Crystal  Symmetry  Theory  Remark  Excess enthalpy over a mechanical mixture of I4/mmm Cs<sub>2</sub>SnBr<sub>4</sub>I<sub>2</sub> and I4/mmm Cs<sub>2</sub>SnCl<sub>4</sub>I<sub>2</sub> [meV atom⁻¹]
Br1 Cl3 Cs2 I2 Sn1  Fmm2, no. 42  rVV10  doubtful: it includes the strain energy of another functional's geometry  3.414